{"formula": "UPt3", "sg": "P63/mmc", "xc": "r2SCAN-L", "net magnetic moment per formula unit [μB]": 1.77}
{"formula": "Li3Mn2F7", "sg": "C2/c", "xc": "DFT (r2SCAN)", "magnetic moment per formula unit [μB]": 0.00}